full-Heusler Co<sub>2</sub>FeGa by r²SCAN -> phonon entropy at 50 K 3.6 J/(mol K), phonon entropy at 100 K 23.2 J/(mol K), phonon entropy at 200 K 69.2 J/(mol K), phonon entropy at 298 K 103.6 J/(mol K), phonon entropy at 600 K 170.0 J/(mol K), phonon entropy at 1000 K 220.0 J/(mol K)
La2SF4 in R-3m by r²SCAN -> phonon entropy at 50 K 16.1 J/(mol K), phonon entropy at 100 K 57.4 J/(mol K), phonon entropy at 200 K 137.9 J/(mol K), phonon entropy at 298 K 196.7 J/(mol K), phonon entropy at 600 K 312.2 J/(mol K), phonon entropy at 1000 K 399.7 J/(mol K)